Calculated properties

tetragonal Tm2VIr5C2 (#127) by DFT (PBE) => unit cell volume (Z = 2) 283.4 Å³